{"compound": "K2BaAm2O7", "space_group": "I4/mmm", "method": "r2SCAN shifted to the HSE06 gap", "ordinary refractive index at 589 nm": 2.18, "refractive index at 589 nm for light polarized along c": 2.23}
{"compound": "TlAgHg2Cl8", "space_group": "P-1", "method": "r2SCAN+rVV10 shifted to the HSE06 gap", "n(589 nm) at 42° from the b axis": 2.04, "index of refraction at 33° to the a-axis for a wavelength of 589 nm": 2.13, "RI at 589 nm (37° from the c axis)": 2.24}
{"compound": "Nb2Pt3S8", "space_group": "Pbam", "method": "r2SCAN shifted to the HSE06 gap", "refractive index for 589 nm light polarised parallel to the a-axis": 3.37, "refractive index n_b at 589 nm": 3.50, "refractive index at 589 nm for light polarized along c": 3.27}
{"compound": "SrHf(AsO4)2", "space_group": "P-3", "method": "r2SCAN shifted to the HSE06 gap", "ordinary refractive index at 589 nm": 1.74, "refractive index at 589 nm for light polarized along c": 1.78}
{"compound": "TlAuH2Cl8", "space_group": "P-1", "method": "r2SCAN+rVV10 shifted to the HSE06 gap", "n(589 nm) at 25° from the b axis": 1.80, "index of refraction at 43° to the a-axis for a wavelength of 589 nm": 2.03, "RI at 589 nm (28° from the c axis)": 2.17}
{"compound": "(NH4)2ReF6", "space_group": "P-3m1", "method": "r2SCAN+rVV10 shifted to the HSE06 gap", "ordinary refractive index at 589 nm": 1.56, "refractive index at 589 nm for light polarized along c": 1.55}
{"compound": "MnSc2HfS6", "space_group": "R3", "method": "r2SCAN shifted to the HSE06 gap", "ordinary refractive index at 589 nm": 2.96, "refractive index at 589 nm for light polarized along c": 3.04}
{"compound": "Ba2Ta2O7", "space_group": "C2/m", "method": "r2SCAN shifted to the HSE06 gap", "index of refraction at 23° to the a-axis for a wavelength of 589 nm": 1.74, "RI at 589 nm (34° from the c axis)": 1.79, "refractive index n_b at 589 nm": 1.80}
{"compound": "Gd2Te4SO14", "space_group": "P-1", "method": "r2SCAN shifted to the HSE06 gap", "n(589 nm) at 17° from the b axis": 1.95, "RI at 589 nm (41° from the c axis)": 2.02, "index of refraction at 20° to the a-axis for a wavelength of 589 nm": 2.07}
{"compound": "C6H18Cl2MnN18O4", "space_group": "P3", "method": "r2SCAN+rVV10 shifted to the HSE06 gap", "ordinary refractive index at 589 nm": 1.67, "refractive index at 589 nm for light polarized along c": 1.73}
{"compound": "AgFeCl3", "space_group": "C2/m", "method": "r2SCAN+U+rVV10 shifted to the HSE06 gap", "RI at 589 nm (34° from the c axis)": 1.99, "refractive index n_b at 589 nm": 2.04, "index of refraction at 41° to the a-axis for a wavelength of 589 nm": 2.12}
{"compound": "Na3GdI3Br3", "space_group": "R3", "method": "r2SCAN+rVV10 shifted to the HSE06 gap", "ordinary refractive index at 589 nm": 1.81, "refractive index at 589 nm for light polarized along c": 1.82}